Computed values

With DFT (PBEsol), we obtain for ZrCd2 [I41/amd] a DOS near EF (about ±0.4 eV) of 0.872 states/eV per atom.
With rev-vdW-DF2, we obtain for TiSn2Pt2Se10 [C2/m] (at 3 GPa) a DOS near EF (about ±0.4 eV) of 0.286 states/eV per atom.
With optB88-vdW, we obtain for Cu₇Fe [#139] a DOS near EF (about ±0.4 eV) of 0.671 states/eV per atom and a highest spin moment of any atom of 2.498 μB.
Calculations on Sr₂AgCu₃P₄ [#21] with DFT (r2SCAN) yield a DOS near EF (about ±0.4 eV) of 0.338 states/eV per atom.
With hybrid DFT (HSE06), we obtain for Sc₃HfZr₂Ni₆ [#12] (-1% equibiaxial strain in (001)) a DOS near EF (about ±0.4 eV) of 0.537 states/eV per atom, a strain-induced change in total energy of 1.637 meV atom⁻¹ and an average of the two in-plane principal stresses (tension taken as positive) of -1.660 GPa.
With DFT (PBEsol), we obtain for a N_S center in a sheet of tantalum disulphide (dopant: N, 12.5%) a DOS near EF (about ±0.4 eV) of 0.369 states/eV per atom.
With DFT (PBEsol), we obtain for LiMgCu12Al2 [Imm2] (+1.6% biaxial strain in the (010) plane) a DOS near EF (about ±0.4 eV) of 0.279 states/eV per atom, a strain-induced change in total energy of 5.126 meV atom⁻¹ and an average of the two in-plane principal stresses (tension taken as positive) of 4.032 GPa.
With DFT (PBEsol), we obtain for Sr₈BiSb₅ [#82] a DOS near EF (about ±0.4 eV) of 0.722 states/eV per atom.